formula; symmetry; case; method; remark; result
NbTiMg2N4; P2/m, No. 10; -; DFT (r2SCAN); -; "interband part of Im ε(ω) at a photon energy of 0.5 eV 2.4; interband part of Im ε(ω) at a photon energy of 0.75 eV 1.7; interband part of Im ε(ω) at a photon energy of 1 eV 0.34; interband part of Im ε(ω) at a photon energy of 1.25 eV 0.13; interband part of Im ε(ω) at a photon energy of 1.5 eV 0.16; interband part of Im ε(ω) at a photon energy of 2 eV 0.76"
TaMnCoAl; F-43m; -; r2SCAN + SOC; The undoped crystal's own electrons and holes change the coefficient by 10 μV/K or more up to 10¹⁹ per cm³ at 600 K and up to 10²⁰ at 900 K, and the second set's often at heavier doping and lower temperature too. Those values hang on the gap, and on giving electrons and holes the same relaxation time. HSE06 gives these bands a gap of 1.33 eV; "intrinsic S at 300 K 212 uV/K; intrinsic S at 600 K 99 uV/K; intrinsic S at 900 K 27 uV/K"
RuNi2Ta2; P4/mbm, No. 127; -; DFT (r2SCAN); -; "unsigned quadrupole coupling constant (QCC) of Ni 33.1 MHz; highest nuclear quadrupole resonance frequency of nickel 17.1 MHz; EFG Vzz (Ru) 4.95 ×10²¹ V/m²; Ru-site field-gradient asymmetry parameter 0.00; unsigned quadrupole coupling constant (QCC) of Ru 55.0 MHz; highest nuclear quadrupole resonance frequency of ruthenium 16.5 MHz"
Ti4TaMn5; P4/mmm; -; r2SCAN + SOC; -; Ta orbital moment for magnetization along the a axis -0.016 Bohr magnetons
CaPt2Ga2; P4/nmm; -; DFT (r2SCAN); -; density of states at the Fermi energy including spin-orbit interaction 0.41 per eV per atom
GaAuMg2Sr; I4mm, No. 107; -; DFT (r2SCAN); -; "hyperbolic window width 0.00 eV; mean interband ε″ (800–2500 nm) 22"
Sr3ScB3O9; R-3, No. 148; -; DFT (r2SCAN); -; "hole polaron coupling constant (Froehlich alpha) 11.4; mean LO phonon frequency ωLO 59 meV"
Zr2Si; P-62m, No. 189; -; DFT (r2SCAN); -; compression modulus 130 GPa
Zr2PbO2; I4/mmm, No. 139; -; DFT (r2SCAN); -; "average Bader volume per Pb atom 32.3 Å³; average Bader volume per Zr atom 13.4 Å³; average Bader volume per O atom 11.2 Å³"
NbMoVS6; Cm, No. 8; +2% biaxial strain in the (001) plane, other dimensions held; DFT-LDA; -; "DOS within ~0.2 eV of EF 0.482 states/eV per atom; E_strain 11.36 meV/atom; mean in-plane stress (negative in compression) 4.885 GPa"
NbZrAs; Pnma, No. 62; -; DFT (r2SCAN); -; "interband part of Im ε(ω) at a photon energy of 0.5 eV 62; interband part of Im ε(ω) at a photon energy of 0.75 eV 43; interband part of Im ε(ω) at a photon energy of 1 eV 33; interband part of Im ε(ω) at a photon energy of 1.25 eV 26; interband part of Im ε(ω) at a photon energy of 1.5 eV 25; interband part of Im ε(ω) at a photon energy of 2 eV 23"
Zn2MgS3; Imm2, No. 44; antisite S on the Zn sublattice (SZn); hybrid DFT (HSE06); -; "(-/2-) CTL above the VBM 2.62 eV; (-/2-) CTL below the CBM 1.07 eV"
Ag3P11; Cm; Ge on P's site, site 4b at 0.33 0.28 0.27, in the growth that favours it most; r2SCAN with HSE06 band edges; -; "energy of formation for net charge 0 with the electron chemical potential at the VBM 1.06 eV; energy of formation for net charge -1 with the electron chemical potential at the VBM 1.10 eV"
Pb2SnSTe2; C2/m, No. 12; Immm order; DFT (PBEsol); doubtful: it relaxed to a cell whose proportions differ from the given one's by over 8%; energy per atom referenced to the Imm2 atomic arrangement 10.50 meV/atom
CaSrSb; I4/mmm, No. 139; -; r2SCAN0; -; theoretical band gap 1.34 eV
SnZr2Y; Cmcm, No. 63; 119Sn Mössbauer spectrum; DFT (r2SCAN); -; "Sn isomer shift relative to CaSnO3 or SnO2 1.71 mm/s; electric quadrupole splitting at the tin nucleus 0.08 mm/s; EFG Vzz (Sn) -0.86 ×10²¹ V/m²; Sn-site field-gradient asymmetry parameter 0.72"
Y2Si3O3N4; P-421m, No. 113; holes; r2SCAN + SOC; -; "thermoelectric power (TEP) at 300 K with doping of 1e+18 per cubic centimetre 570 uV/K; thermoelectric power (TEP) at 300 K with doping of 1e+19 per cubic centimetre 373 uV/K; thermoelectric power (TEP) at 300 K with doping of 1e+20 per cubic centimetre 188 uV/K; thermoelectric power (TEP) at 300 K with doping of 1e+21 per cubic centimetre 60 uV/K"
Al4GaCu3La2; P-4m2, No. 115; -; DFT (r2SCAN); -; "optical reflectivity R at 450 nm 57 %; optical reflectivity R at 550 nm 53 %; optical reflectivity R at 633 nm 53 %; optical reflectivity R at 650 nm 52 %"
K2CsAs; Fm-3m, No. 225; -; r2SCAN+rVV10; -; "energy above the ground-state hull 0.0 meV/atom; atomization energy per atom 1.90 eV/atom; theoretical density 3.47 g/cm³"
Rb3FrS2; P-4m2, No. 115; -; r2SCAN+rVV10; -; "hole effective mass in the ab plane 3.1 m_0; c-axis hole effective mass 1.7 m_0"
La4Ba3O9; R3, No. 146; -; DFT (r2SCAN); -; "shear modulus 31 GPa; E 84 GPa"
BiO2; C2/c, No. 15; vacancy-mediated O self-diffusion, ion charge: -2, path: the easiest; r2SCAN on a learned potential's paths; -; migration energy barrier 0.50 eV
Ta2W2S3Se5; P3m1; neutral S vacancy (site 2 of 3), 36-atom cell; r2SCAN+rVV10; -; DOS within ~0.4 eV of EF 0.352 states/eV per atom
Ta2TiSi3C6; P3m1; -; DFT (PBEsol); -; "G_VRH 82.48 GPa; Young's modulus (Voigt–Reuss–Hill average) 218.1 GPa; single-crystal elastic constant C11 371.2 GPa; single-crystal elastic constant C12 121.6 GPa; single-crystal elastic constant C13 123.6 GPa; single-crystal elastic constant C33 362.3 GPa"